First-principles data

We ran hybrid DFT (HSE06) on beryllium at the gallium position adjacent to an interstitial fluorine atom in wurtzite GaN (space group #186) (remark: Be_Ga–F_i(+1) can rearrange into a lower defect; Be_Ga–F_i can rearrange into a lower defect; F_i can rearrange into a lower defect) and found that its binding energy (positive if they attract) (Fermi level at the valence band's top) is 1.55 eV.
When Cu2HgSiSe3S (space group Cm) is calculated with DFT (r2SCAN), the highest phonon frequency is 481 cm-1, the highest longitudinal phonon frequency at gamma is 481 cm-1, the mean phonon frequency is 172 cm-1, the Debye temperature of the mean phonon frequency is 330 K, the widest phonon gap is 87 cm-1 and the zero point energy is 32.0 meV/atom.
We ran DFT (r2SCAN) on monoclinic Cd4Sn3GeAs8 (space group #5) and found that its energy of mixing from CdSnAs2 and CdGeAs2 in the I-42d structure is 4.992 meV/atom.
We ran DFT (PBEsol) on tetragonal LaLuScAg3 (space group #139) and found that its lowest optical phonon at the zone centre (negative if imaginary) is 28.51 cm⁻¹.
We ran DFT (r2SCAN) on Na2Cu2NpSe4 (space group C2/m) and found that its field gradient Vzz (Na) is 0.40 ×10²¹ V/m², its field gradient's asymmetry (Na) is 0.47, its quadrupole coupling size (Na) is 1.01 MHz, its highest NQR line (Na) is 0.525 MHz, its field gradient Vzz (Cu) is 1.40 ×10²¹ V/m² and its field gradient's asymmetry (Cu) is 0.90.
We ran MN15-L on rhombohedral TiP2S6 (space group #146) and found that its hole mass (harmonic mean over directions) is 1.299 m_e.
When N on O's site in Y3ScO6 (space group Cmc21) (site 4a at 0 0.48 0.83) is calculated with r2SCAN with HSE06 band edges, the unpaired electrons (charge +3) is 2, the unpaired electrons (charge +2) is 1, the unpaired electrons (charge +1) is 0.00, the unpaired electrons (charge 0) is 1 and the unpaired electrons (charge -1) is 0.00.
We ran DFT (r2SCAN) on monoclinic CaRuGe2 (space group #11) and found that its electrons per atom (filled shells, Ru 4d) is 7.6, its band centre from the Fermi level (filled shells, Ru 4d) is -2.40 eV, its electrons per atom (filled shells, Ge 4s) is 1.4, its band centre from the Fermi level (filled shells, Ge 4s) is -9.02 eV, its electrons per atom (filled shells, Ge 4p) is 3.0 and its band centre from the Fermi level (filled shells, Ge 4p) is -3.24 eV.
We ran DFT (r2SCAN) on orthorhombic TlHgAlF6 (space group #74) and found that its distance to the next valence band is 0.05 eV.
When cubic EuF2 is calculated with vdW-DF-cx, the elastic constant C33 is 116 GPa, the elastic constant C44 is 29.0 GPa and the elastic constant C66 is 29.0 GPa. Measurements on it find a C44 of 29.91 GPa (single crystal).
When orthorhombic Rb2MgHF3 (space group #71) is calculated with DFT (r2SCAN), the mean electron mass is 0.76 m_e.
We ran r2SCAN+rVV10 on monoclinic Ge3SbTe6 (40-3) (space group #11) and found that its surface energy is 0.30 J/m2.
We ran r2SCAN+rVV10 on Si0.7Sr0.3O0.42N0.85 glass (remark: a learned potential made the glass) and found that its harmonic heat capacity (500 K) is 0.712 J/(g K) and its harmonic heat capacity (600 K) is 0.753 J/(g K).
When P-3m1 MgCl2(0001) on F-43m AlAs(110) is calculated with r2SCAN+rVV10, the work of separation is 0.150 J/m², the shortest distance across is 3.53 Å and the interface dipole is -0.0413 eV.
We ran DFT (PBEsol) on CoNiAgSb4 (space group C2/m) and found that its density of states within about 0.4 eV of the Fermi level is 0.536 states/eV per atom.
When TiO2–Ta2O5–Nb2O5–SiO2 glass (66.7 mol% TiO2, 18.9 mol% Ta2O5, 6.9 mol% Nb2O5, 7.5 mol% SiO2) is calculated with r2SCAN+rVV10 (remark: a learned potential made the glass), the density is 5.327 g/cm³, the Young's modulus is 100.383 GPa, the mean coordination of the cations is 5.592, the mean bond length is 1.941 Å and the formation energy is -3.118 eV/atom.